Compound  Space group  System  Theory  Result
tetragonal WFe2O6  P4_2/mnm  -  r2SCAN+U+rVV10  shear modulus 100 GPa; Young's modulus 261 GPa
CaAl2Si2-type BaCd2As2  P-3m1  at 300 K  r2SCAN+rVV10  frequency below which heat is carried (50%) 40 cm-1; frequency below which heat is carried (90%) 66 cm-1
orthorhombic AlGaCo  Pnma  -  r2SCAN  phonon-limited resistivity at 300 K 18 μΩ cm
monoclinic TiZr2HfN4  P2/m  -  r2SCAN  reflectance (450 nm) 61 %; reflectance (550 nm) 84 %; reflectance (633 nm) 89 %; reflectance (650 nm) 89 %
orthorhombic ordered In0.5Ga0.5P  Cmmm  at 3 GPa  r2SCAN+D3(BJ)  mean electronic relative permittivity 8.733; long-wavelength refractive index (mean over directions) 2.955
orthorhombic CdAg2SiS4  Pmn2_1  valence-band holes  HSE06 + SOC  Seebeck coefficient at 900 K (doping 1e+18 per cm³) 688 μV/K; Seebeck coefficient at 900 K (doping 1e+19 per cm³) 490 μV/K; Seebeck coefficient at 900 K (doping 1e+20 per cm³) 296 μV/K; Seebeck coefficient at 900 K (doping 1e+21 per cm³) 127 μV/K
trigonal VIn2Te4  P-3m1  -  r2SCAN+rVV10  Neel temperature 49 K; mean field temperature 149 K; Curie Weiss temperature 149 K; magnon bandwidth 42 meV
rhombohedral PbSn3Mo4O16  R3  -  PBEsol  mean electronic relative permittivity 4.649; long-wavelength refractive index (mean over directions) 2.156; birefringence (extraordinary less ordinary index) 0.017